{"compound": "potassium zirconium tin selenide (K2ZrSnSe4)", "space_group": "P2/m", "method": "r2SCAN+rVV10", "states at Fermi level with spin-orbit coupling [per eV per atom]": 0.04}